Simulation summary

rhombohedral In1 Se1 Te1 Y1 [R3m] / r²SCAN+rVV10 / Se c-axis RMS displacement at 298 K 0.119 angstrom / Se RMS displacement ⊥ c at 298 K 0.108 angstrom